First-principles data

Compound & Symmetry & Case & Method & Remark & Result \\
\hline
Co₄HfZrGe₄ & #65 & - & PET-OMat-S (machine-learned potential) & - & VRH shear modulus G 67.93 GPa; polycrystalline Young's modulus (Hill) 178.6 GPa; ω_max(Γ) of the simulation cell 344.1 cm⁻¹; formation energy referenced to the I4/mmm phases of Co₂ZrGe₂ and Co₂HfGe₂ 0.286 meV/atom; Poisson's ratio (Voigt–Reuss–Hill average) 0.315; longitudinal wave velocity of the polycrystalline aggregate 5.275 km s⁻¹ \\
C₃H₅AuIN & #11 & - & r²SCAN+D3(BJ) & - & V/N 14.5 Å^3/atom \\
Zn₂Ga₃Al₇ & #10 & - & r²SCAN & - & real dielectric function ε1(633 nm) -55; imaginary dielectric function ε2(633 nm) 27 \\
C12A7 electride (Ca₆Al₇O₁₆) & - & at 600 kelvin & r²SCAN & metallic, and in good metals electrons carry most of the heat; the lattice part leaves out scattering by electrons, so may be too high & lattice thermal conductivity 2.6 W/mK; lattice thermal conductivity κl in the absence of isotopic disorder 2.6 W/mK; lattice thermal conductivity including grain-boundary scattering (100 nm grains) 2.1 W/mK; phonon thermal diffusivity Dph 1.0 mm²/s; isochoric volumetric heat capacity 2.52 MJ/(m³ K); heat-capacity-weighted anharmonic linewidth (% of frequency) 4.7 \\
orthorhombic zirconium tungstate phosphate & - & (1 0 0) surface plane, O-terminated, with O, O and P beneath, from the bulk band edges & r²SCAN & - & valence band maximum below the vacuum level 8.49 eV \\
Cd₃Hg₃S₄Se₂ & #1 & 1/1 superlattice & PBEsol+D3 & - & R at 589 nm 26.45 %; refractive index at 589 nm 2.954; optical constant k at λ = 589 nm 0.655; refractive index at 193 nm 2.066; optical constant k at λ = 193 nm 1.457 \\
Y₂ScZn₆ & #191 & - & r²SCAN & - & reflectance at a wavelength of 450 nm 34 %; reflectance at a wavelength of 550 nm 52 %; reflectance at a wavelength of 633 nm 60 %; reflectance at a wavelength of 650 nm 61 % \\
Fe₂CoPt₉ & #123 & - & r²SCAN & - & magnitude of the spin contribution to the iron magnetic moment in the presence of SOC 3.57 Bohr magnetons; magnitude of the spin contribution to the cobalt magnetic moment in the presence of SOC 2.35 Bohr magnetons \\
PbSn2HgTe4 & Imma & Imma order with 62% unlike pairs & GGA-PBEsol & - & near-Fermi-level density of states (DOS, window half-width ≈ 0.4 eV) 0.352 states/eV per atom; E − E(P2/m ordering) 2.057 meV/atom \\
Mg₄Pd₂GaAl & #187 & - & LAK & - & theoretical energy gap 0.00 eV \\
cubic BaFeO₃ & #221 & - & BLYP & - & near-Fermi-level density of states (DOS, window half-width ≈ 0.2 eV) 0.239 states/eV per atom; spin polarization near EF -6.78 %; highest spin moment of any atom 3.088 Bohr magnetons \\
Hf2Sn2PtSe10 & Cm & - & r²SCAN+rVV10 & - & formation enthalpy -0.86 eV/atom \\